Q: What does r2SCAN meta-GGA give for Li₄Be₃(AsO₄)₃Cl (P4̄3n)?
A: The E_f is -2.15 eV/atom.

Task: estimate the r2SCAN meta-GGA result for Sc₃Au₂In₂ (Cmmm).
Answer: E_f -0.67 eV/atom